Simulation summary

Within r²SCAN, Cu₂Zr₂Te₅ in P3̄m1, No. 164 is found to have a net moment per formula unit of 0.00 μB.

Na₂SiS₃ in Cmc2₁, No. 36 was studied in r²SCAN, where its net moment equals 0.00 μB/formula unit.